When holes in TaAs2 (C2/m) is calculated with HSE06 + spin-orbit coupling, the Seebeck coefficient (1e+18 cm⁻³ doping, 900 K) is -34 uV/K, the Seebeck coefficient (1e+19 cm⁻³ doping, 900 K) is -30 uV/K, the Seebeck coefficient (1e+20 cm⁻³ doping, 900 K) is 12 uV/K and the Seebeck coefficient (1e+21 cm⁻³ doping, 900 K) is 81 uV/K.
We ran DFT-r2SCAN on orthorhombic YAlC (No. 63) and found that its mass density is 4.32 g/cm³, its energy above the lowest-energy combination of other phases is 5 meV atom⁻¹, its atomisation energy per atom is 5.62 eV per atom and its density of states at the Fermi energy is 0.12 per eV per atom.
We ran DFT-r2SCAN on tetragonal NiPtCu (No. 107) and found that its bare conduction-electron plasma energy E$_{p}$ is 6.23 eV, its smallest principal Drude plasma energy ħω_p is 5.98 eV, its localized surface plasmon resonance quality factor −ε$_{1}$/ε$_{2}$ at 633 nm is 0.55, its opaque-surface solar absorptance α$_{sol}$ is 29 %, its luminous transmittance of a 10 nm thick film is 22 % and its hyperbolic bandwidth is 0.00 eV.
When CsRb(SeH)2 (Pm) is calculated with r2SCAN+rVV10 shifted to the HSE06 gap, the refractive index (589 nm, 43° from c) is 1.80, the real part of the refractive index for E ∥ b at 589 nm is 1.82 and the principal refractive index at 589 nm (30° from a) is 1.82.
We ran DFT-HSE06 on the (110) face of monoclinic Y$_{2}$NiF$_{8}$ (No. 12) (5.5 Å thick film) and found that its mean nearest-neighbour distance is 2.022 angstrom, its geometric slab thickness excluding atomic radii is 5.479 angstrom and its minimum nearest-neighbour distance is 1.908 angstrom.
When monoclinic Tl$_{2}$Sn$_{2}$TeS$_{4}$ (No. 15) is calculated with r2SCAN+rVV10, the incompressibility is 33 GPa.
We ran DFT-r2SCAN on RuRh3Zn2 (P4/mmm) and found that its C$_{11}$ is 391 GPa, its C$_{12}$ is 114 GPa, its C$_{13}$ is 196 GPa, its C$_{33}$ is 246 GPa, its C$_{44}$ is 146 GPa and its C$_{66}$ is 111 GPa.
We ran r2SCAN+rVV10 on CoVSe4 (Cm) and found that its Drude plasma frequency is 1.33 eV, its r.m.s. Fermi speed is 3.12 ×10⁵ m/s, its ρ$_{0λ}$ product is 90.8 ×10⁻¹⁶ Ω m², its minimum plasma frequency is 0.99 eV, its highest plasma frequency ω$_{p}$ in any direction is 1.78 eV and its ρλ product along the best axis is 51.7 ×10⁻¹⁶ Ω m².
When neutral platinum on the tellurium site (site 2 of 2) in triclinic ordered PtSe$_{1.5}$Te$_{0.5}$ (No. 1) (36 atoms/cell) is calculated with r2SCAN+D3(BJ), the average nearest-neighbor outward relaxation at the defect site is -0.100 angstrom and the displacement d$_{max}$ of the most displaced host atom is 0.553 angstrom.
We ran DFT-r2SCAN on orthorhombic Sc$_{3}$PdN (No. 63) and found that its Drude plasma frequency is 2.70 eV, its r.m.s. Fermi speed is 2.81 ×10⁵ m/s, its ρ$_{0λ}$ product is 20.3 ×10⁻¹⁶ Ω m², its minimum plasma frequency is 1.74 eV, its highest plasma frequency ω$_{p}$ in any direction is 3.56 eV and its ρλ product along the best axis is 12.7 ×10⁻¹⁶ Ω m².
We ran r2SCAN+rVV10 on trigonal NaCaBiCl$_{6}$ (No. 163) and found that its V$_{zz}$(Cl) is 8.70 ×10²¹ V/m², its Cl quadrupolar asymmetry parameter η$_{Q}$ is 0.69, its Cl quadrupolar coupling constant C$_{Q}$ (absolute value) is 17.2 MHz and its maximum chlorine nuclear quadrupole resonance (NQR) frequency is 9.25 MHz.
We ran DFT-r2SCAN on orthorhombic ordered Cd$_{0.75}$Zn$_{0.25}$O (No. 31) and found that its electron band mass is 0.09 m_0.